Calculations on MnIrSi (space group P-62m) with r²SCAN yield a λ_dip (reflectance) of 480 nm and a reflectance at the dip minimum of 42 %.
With r²SCAN, we obtain for tetragonal Au1 Mn2 N1 Rh1 (space group No. 123) a λ_dip (reflectance) of 600 nm and a reflectance at the dip minimum of 49 %.
With r²SCAN, we obtain for Y2AgIn2 (space group Amm2) a λ_dip (reflectance) of 470 nm and a reflectance at the dip minimum of 44 %.
Calculations on tetragonal Al1 Ge3 W2 (space group No. 99) with r²SCAN yield a λ_dip (reflectance) of 480 nm and a reflectance at the dip minimum of 45 %.